DFT results

Sr₂OBrCl (space group No. 12) was studied in r²SCAN+rVV10, where its CBM effective mass equals 0.69 m₀.

Within r2SCAN meta-GGA, Y6MgNi2 (space group Immm) is found to have an E_f of -0.2 eV/atom.

NbVO₄ (space group No. 14) was studied in r²SCAN+U, where its Néel temperature T_N equals 87 K, its magnetic ordering temperature in the mean-field approximation equals 128 K, its paramagnetic Curie–Weiss temperature equals 92 K, its magnon band width equals 62 meV, its speed of the fastest magnons equals 5.0 km s⁻¹ and its min. magnon speed equals 3.5 km s⁻¹.

Within r²SCAN with HSE06 band edges, a nitrogen-on-oxygen antisite defect in BaSi₆ON₈ (space group No. 44) (growth conditions giving the lowest defect formation energy) is found to have a formation energy (charge +1, Fermi level at VBM) of 1.98 eV, a formation energy (charge 0, Fermi level at VBM) of 1.80 eV and a formation energy (charge -1, Fermi level at VBM) of 3.41 eV.